Within r2SCAN+rVV10, amorphous Hf89La11 oxynitride with 5% N (remark: a learned potential made the glass; this method failed its lab check; its conductivities tend to be low) is found to have an Allen-Feldman thermal conductivity at room temperature of 0.819 W/m·K and a 300 K thermal diffusivity of 0.330 mm²/s.

Within HSE06 + SOC, holes in Sr2ZnSbP in P21/m is found to have a thermopower S with 1e+18 carriers/cm³ at room temperature of 350 μV/K, a thermopower S with 1e+19 carriers/cm³ at room temperature of 168 μV/K and a thermopower S with 1e+20 carriers/cm³ at room temperature of 52 μV/K.

BaCoO8S2 in P-1 was studied in r2SCAN+U, where its mean phonon frequency ⟨ω⟩ for Ba atoms equals 89 cm^-1, its mean phonon frequency ⟨ω⟩ for Co atoms equals 200 cm^-1, its mean phonon frequency ⟨ω⟩ for S atoms equals 687 cm^-1 and its mean phonon frequency ⟨ω⟩ for O atoms equals 506 cm^-1.

Within DFT-r2SCAN, O8ScSi2Ta in I-4m2 (temp. 300 K) is found to have a 50% quantile of the κ_L-weighted phonon frequency distribution of 94 cm^-1 and a 90% quantile of the κ_L-weighted phonon frequency distribution of 255 cm^-1.

Within DFT-r2SCAN, Rh3Sc2Si in R-3m is found to have a silicon electric field gradient (V_zz) of -3.92 ×10²¹ V/m² and an asymmetry parameter of the electric field gradient at Si of 0.00.

The (010) face of orthorhombic O4SnW was studied in DFT-r2SCAN (remark: may be polar), where its surface energy equals 2.0 J m-2.

Experiment gives unstrained GeO2 (rutile, P42/mnm) a highest zone-centre phonon of 870 cm⁻¹ (single crystal, B2g, Raman). cristobalite-type GeO2 in P4_12_12 (under biaxial strain of +3% in the (110) plane) was studied in DFT-PBEsol (remark: without LO-TO splitting), where its ω_max(Γ) equals 916 cm^-1.

Within DFT-r2SCAN, B2LaMgNi8 in P6/mmm is found to have a worst-axis resistivity scaling figure of merit ρ_0 × λ of 42.9 ×10⁻¹⁶ Ω m².